compound; space group; theory; result
C10H10Cl2N2O; P-1; r2SCAN+rVV10; "average Bader volume of C 9.4 Å^3; average Bader volume of H 6.2 Å^3; average Bader volume of O 17.4 Å^3; average Bader volume of N 14.0 Å^3; average Bader volume of Cl 30.8 Å^3"
CaCu2Si2; I4/mmm; DFT (r2SCAN); "average Bader volume of Ca 12.9 Å^3; average Bader volume of Cu 14.9 Å^3; average Bader volume of Si 18.8 Å^3"